DFT results

Task: estimate the PBE+D3(BJ) result for a two-dimensional structure of Ni2SeTe (space group No. 99) (2 layers).
Answer: cleavage energy 0.93 J/m²

Task: estimate the PET-MAD-S 1.6+D3(BJ) (machine-learned potential) result for a sheet of 3R-MoS2 (space group R3m) (4 layers).
Answer: cleavage energy 0.52 J/m²

Task: estimate the rVV10 result for a two-dimensional structure of GeBiSbTe4 (space group No. 160) (1 layer).
Answer: cleavage energy 0.48 J/m²

Q: What does r2SCAN+D3(BJ) give for a sheet of SnCuO2 (space group P4mm) (1 layer)?
A: The cleavage energy is 0.32 J/m².

Q: What does PET-MAD-S 1.6+D3(BJ) (machine-learned potential) give for a two-dimensional structure of GaIn5Se6 (space group No. 8) (1 layer)?
A: The cleavage energy is 0.30 J/m².

Q: What does PBE+D3(BJ) give for a two-dimensional structure of SnTiZrSe6 (space group No. 8) (1 layer)?
A: The cleavage energy is 0.42 J/m².

Q: What does PBE+D3 give for a sheet of TlGaSeTe (space group R3m) (2 layers) (remark: doubtful: it includes the strain energy of another functional's geometry)?
A: The cleavage energy is 0.31 J/m².

Q: What does PBE+D3 give for a two-dimensional structure of CdI2-type SnSe2 (4 layers)?
A: The cleavage energy is 0.35 J/m².

Task: estimate the PBE+D3(BJ) result for a two-dimensional structure of Sb2SeTe2 (space group No. 160) (2 layers).
Answer: cleavage energy 0.50 J/m²

Task: estimate the DFT (LDA) result for a two-dimensional structure of TiNiCl6 (space group No. 146) (1 layer).
Answer: cleavage energy 0.26 J/m²

Q: What does PBE+D3(BJ) give for a two-dimensional structure of W2S3Se (space group No. 26) (1 layer)?
A: The cleavage energy is 0.56 J/m².

Q: What does PBE+D3(BJ) give for a two-dimensional structure of 3R-NbS2 (space group No. 160) (3 layers)?
A: The cleavage energy is 0.58 J/m².

Task: estimate the PBE+D3(BJ) result for a two-dimensional structure of BiSbSe2Te (space group No. 160) (2 layers).
Answer: cleavage energy 0.43 J/m²

Task: estimate the PBE+D4 result for a sheet of rhombohedral Sb2Se3 (space group R-3m) (3 layers).
Answer: cleavage energy 0.40 J/m²

Task: estimate the PBE+D3(BJ) result for a two-dimensional structure of HfSTe (space group No. 156) (4 layers).
Answer: cleavage energy 0.45 J/m²

Task: estimate the PBE+D3(BJ) result for a two-dimensional structure of SbGaSe2Te (space group No. 160) (3 layers).
Answer: cleavage energy 0.50 J/m²